Computed values

[DFT-r2SCAN] Na4Sc3NpS8 (R-3m): effective mass of electrons in the (001) plane = 0.62 mₑ, c-axis electron effective mass = 1.4 mₑ
[DFT-HSE06] amorphous Ti33.33O66.67 (at.%), point defect Cu_i, averaged over sites (remark: this method failed its lab check; a learned potential made the glass): E(2+/3+) - E_VBM = 1.04 eV, E_CBM - E(2+/3+) = 3.20 eV, E(1+/2+) - E_VBM = 2.54 eV, E_CBM - E(1+/2+) = 1.70 eV
[DFT-r2SCAN] Ti6Pd5Pt (Immm): closest Ti–Pt contact distance = 2.76 angstrom, closest Ti–Pd contact distance = 2.77 angstrom
[AM05] potassium niobate (Amm2, orthorhombic): conduction-band effective mass = 0.50 mₑ
[r2SCAN with HSE06 band edges] stannite Cu2HgGeS4, point defect Cr_Cu: zero-phonon energy for hole capture at a centre of charge 0 = 0.93 eV, E_rel (h⁺ capture at q = 0) = 0.14 eV, peak emission energy Eem for hole capture at charge 0 (if radiative) = 0.79 eV, emission bandwidth at 300 K for hole capture by a center of charge 0 = 0.20 eV
[r2SCAN+rVV10] rock-salt HoAs(100) grown on cubic CoSi2(110): work of separation W_sep = 1.75 J/m2, minimum distance across the interface d_min = 2.48 angstrom, contact potential difference V_CPD = -1.02 eV
[DFT-r2SCAN] Pd4Au3Bi2 (C2/m): Fermi-level density of states g(EF) in the presence of SOC = 0.41 per eV per atom
[DFT-r2SCAN] TaV2Mn3 (P4/mmm, tetragonal): Fermi-level density of states g(EF) in the presence of SOC = 0.42 per eV per atom, cohesive energy with SOC = 4.57 eV atom⁻¹